{"formula": "Ta3Nb2Au", "sg": "P4/mmm", "xc": "r²SCAN", "field gradient Vzz (Nb) [×10²¹ V/m²]": 5.21, "field gradient's asymmetry (Nb)": 0.00, "quadrupole coupling size (Nb) [MHz]": 40.3, "highest NQR line (Nb) [MHz]": 6.71}
{"formula": "Pd2CuAu", "sg": "R3m", "xc": "r²SCAN", "field gradient Vzz (Cu) [×10²¹ V/m²]": -1.88, "field gradient's asymmetry (Cu)": 0.00, "quadrupole coupling size (Cu) [MHz]": 10.0, "highest NQR line (Cu) [MHz]": 5.01}
{"formula": "orthorhombic C2H14N6O6P2Zn", "sg": "Fdd2", "xc": "r2SCAN+rVV10", "field gradient Vzz (Zn) [×10²¹ V/m²]": 2.95, "field gradient's asymmetry (Zn)": 0.89, "quadrupole coupling size (Zn) [MHz]": 8.70, "highest NQR line (Zn) [MHz]": 2.34, "field gradient Vzz (C) [×10²¹ V/m²]": 2.84, "field gradient's asymmetry (C)": 0.05}
{"formula": "orthorhombic ScPdAl2", "sg": "Cmcm", "xc": "r²SCAN", "field gradient Vzz (Sc) [×10²¹ V/m²]": -2.66, "field gradient's asymmetry (Sc)": 0.89, "quadrupole coupling size (Sc) [MHz]": 14.2, "highest NQR line (Sc) [MHz]": 2.78, "field gradient Vzz (Pd) [×10²¹ V/m²]": 4.06, "field gradient's asymmetry (Pd)": 0.38}
{"formula": "NbNiB", "sg": "Cmcm", "xc": "r²SCAN", "field gradient Vzz (Nb) [×10²¹ V/m²]": -2.32, "field gradient's asymmetry (Nb)": 0.02, "quadrupole coupling size (Nb) [MHz]": 17.9, "highest NQR line (Nb) [MHz]": 2.99, "field gradient Vzz (Ni) [×10²¹ V/m²]": 2.38, "field gradient's asymmetry (Ni)": 0.03}
{"formula": "Ti4VBi2", "sg": "I4/mcm", "xc": "r²SCAN", "field gradient Vzz (Ti) [×10²¹ V/m²]": 1.64, "field gradient's asymmetry (Ti)": 0.31, "quadrupole coupling size (Ti) [MHz]": 9.81, "highest NQR line (Ti) [MHz]": 2.08, "field gradient Vzz (V) [×10²¹ V/m²]": -1.88, "field gradient's asymmetry (V)": 0.00}
{"formula": "tetragonal BiOBr", "sg": "P4/nmm", "xc": "r2SCAN+rVV10", "field gradient Vzz (Bi) [×10²¹ V/m²]": -11.3, "field gradient's asymmetry (Bi)": 0.00, "quadrupole coupling size (Bi) [MHz]": 116, "highest NQR line (Bi) [MHz]": 19.3, "field gradient Vzz (O) [×10²¹ V/m²]": -0.61, "field gradient's asymmetry (O)": 0.00}
{"formula": "Na4SiS4", "sg": "P-421c", "xc": "r²SCAN", "field gradient Vzz (S) [×10²¹ V/m²]": 11.4, "field gradient's asymmetry (S)": 0.20, "quadrupole coupling size (S) [MHz]": 19.1, "highest NQR line (S) [MHz]": 9.62}
{"formula": "orthorhombic NbNi5Pt6", "sg": "Cmmm", "xc": "r²SCAN", "field gradient Vzz (Nb) [×10²¹ V/m²]": -3.02, "field gradient's asymmetry (Nb)": 0.97, "quadrupole coupling size (Nb) [MHz]": 23.4, "highest NQR line (Nb) [MHz]": 3.58}
{"formula": "tetragonal YBi2O4Te", "sg": "P4/mmm", "xc": "r²SCAN", "field gradient Vzz (O) [×10²¹ V/m²]": -6.33, "field gradient's asymmetry (O)": 0.94, "quadrupole coupling size (O) [MHz]": 3.92, "highest NQR line (O) [MHz]": 1.05, "field gradient Vzz (Te) [×10²¹ V/m²]": -44.8, "field gradient's asymmetry (Te)": 0.00}
{"formula": "tetragonal YScNi2", "sg": "P4/mmm", "xc": "r²SCAN", "field gradient Vzz (Ni) [×10²¹ V/m²]": -0.62, "field gradient's asymmetry (Ni)": 0.00, "quadrupole coupling size (Ni) [MHz]": 2.44, "highest NQR line (Ni) [MHz]": 1.22}
{"formula": "NiPdNbTe3", "sg": "P21/m", "xc": "r2SCAN+rVV10", "field gradient Vzz (Ni) [×10²¹ V/m²]": -3.36, "field gradient's asymmetry (Ni)": 0.56, "quadrupole coupling size (Ni) [MHz]": 13.2, "highest NQR line (Ni) [MHz]": 6.92, "field gradient Vzz (Pd) [×10²¹ V/m²]": 3.35, "field gradient's asymmetry (Pd)": 0.19}
{"formula": "orthorhombic Li2PtH2", "sg": "Immm", "xc": "r²SCAN", "field gradient Vzz (Li) [×10²¹ V/m²]": -0.05, "field gradient's asymmetry (Li)": 0.66, "quadrupole coupling size (Li) [MHz]": 0.048, "highest NQR line (Li) [MHz]": 0.026, "field gradient Vzz (H) [×10²¹ V/m²]": 1.35, "field gradient's asymmetry (H)": 0.03}
{"formula": "orthorhombic Ti8CoAl2", "sg": "Immm", "xc": "r²SCAN", "field gradient Vzz (Co) [×10²¹ V/m²]": 7.62, "field gradient's asymmetry (Co)": 0.26, "quadrupole coupling size (Co) [MHz]": 77.4, "highest NQR line (Co) [MHz]": 16.5, "field gradient Vzz (Al) [×10²¹ V/m²]": 0.87, "field gradient's asymmetry (Al)": 0.81}
{"formula": "cubic YHfCo4", "sg": "F-43m", "xc": "r²SCAN", "field gradient Vzz (Y) [×10²¹ V/m²]": 0.00, "field gradient Vzz (Hf) [×10²¹ V/m²]": 0.00, "field gradient Vzz (Co) [×10²¹ V/m²]": -4.54, "field gradient's asymmetry (Co)": 0.00, "quadrupole coupling size (Co) [MHz]": 46.1, "highest NQR line (Co) [MHz]": 9.88}
{"formula": "hexagonal Pr3WO6Cl3", "sg": "P6_3/m", "xc": "r²SCAN", "field gradient Vzz (W) [×10²¹ V/m²]": -49.3, "field gradient's asymmetry (W)": 0.00, "field gradient Vzz (O) [×10²¹ V/m²]": 3.75, "field gradient's asymmetry (O)": 0.84, "quadrupole coupling size (O) [MHz]": 2.32, "highest NQR line (O) [MHz]": 0.630}
{"formula": "hexagonal Rb8SnO6", "sg": "P6_3cm", "xc": "r2SCAN+rVV10", "field gradient Vzz (Sn) [×10²¹ V/m²]": 2.69, "field gradient's asymmetry (Sn)": 0.00}
{"formula": "monoclinic Sm2MnTiO6", "sg": "P2_1/c", "xc": "r2SCAN+U", "field gradient Vzz (Mn) [×10²¹ V/m²]": 0.88, "field gradient's asymmetry (Mn)": 0.91, "quadrupole coupling size (Mn) [MHz]": 7.01, "highest NQR line (Mn) [MHz]": 1.88, "field gradient Vzz (Ti) [×10²¹ V/m²]": 1.33, "field gradient's asymmetry (Ti)": 0.77}
{"formula": "monoclinic WMoPt3", "sg": "C2/m", "xc": "r²SCAN", "field gradient Vzz (W) [×10²¹ V/m²]": 9.73, "field gradient's asymmetry (W)": 0.83, "field gradient's asymmetry (Mo)": 0.22}
{"formula": "In2CrF8", "sg": "C2/m", "xc": "r2SCAN+U", "field gradient Vzz (In) [×10²¹ V/m²]": -6.66, "field gradient's asymmetry (In)": 0.47, "quadrupole coupling size (In) [MHz]": 124, "highest NQR line (In) [MHz]": 20.3, "field gradient Vzz (Cr) [×10²¹ V/m²]": 6.76, "field gradient's asymmetry (Cr)": 0.32}
{"formula": "Pd8Pt2Zn", "sg": "C2/m", "xc": "r²SCAN", "field gradient Vzz (Zn) [×10²¹ V/m²]": 0.40, "field gradient's asymmetry (Zn)": 0.38, "quadrupole coupling size (Zn) [MHz]": 1.18, "highest NQR line (Zn) [MHz]": 0.343}
{"formula": "MgCuGa2", "sg": "Cmcm", "xc": "r²SCAN", "field gradient Vzz (Mg) [×10²¹ V/m²]": 1.15, "field gradient's asymmetry (Mg)": 0.95, "quadrupole coupling size (Mg) [MHz]": 5.53, "highest NQR line (Mg) [MHz]": 1.47, "field gradient Vzz (Cu) [×10²¹ V/m²]": -1.09, "field gradient's asymmetry (Cu)": 0.21}
{"formula": "orthorhombic La3CuGa10", "sg": "Pmmm", "xc": "r²SCAN", "field gradient Vzz (Cu) [×10²¹ V/m²]": -0.71, "field gradient's asymmetry (Cu)": 0.46, "quadrupole coupling size (Cu) [MHz]": 3.79, "highest NQR line (Cu) [MHz]": 1.96}
{"formula": "BaIn4Ga2", "sg": "Cmmm", "xc": "r²SCAN", "field gradient Vzz (Ba) [×10²¹ V/m²]": 1.47, "field gradient's asymmetry (Ba)": 0.60, "quadrupole coupling size (Ba) [MHz]": 8.38, "highest NQR line (Ba) [MHz]": 4.44, "field gradient Vzz (Ga) [×10²¹ V/m²]": -1.01, "field gradient's asymmetry (Ga)": 0.80}